Computed values

TaNiB2 (#62)
functional: PBEsol, quasi-harmonic to first order, at constant pressure, with the electrons' part, if any
heat capacity at constant pressure at 300 K by PBEsol: 74.0 J/(mol K)

YPdP (#194)
functional: PBEsol, quasi-harmonic to first order, at constant pressure, with the electrons' part, if any
heat capacity at constant pressure at 300 K by PBEsol: 71.4 J/(mol K)

CaPtAs (#109)
functional: PBEsol, quasi-harmonic to first order, at constant pressure
heat capacity at constant pressure at 300 K by PBEsol: 73.5 J/(mol K)

Sm2CdGe2 (P4/mbm)
functional: PBEsol, quasi-harmonic to first order, at constant pressure, with the electrons' part, if any
heat capacity at constant pressure at 300 K by PBEsol: 124.5 J/(mol K)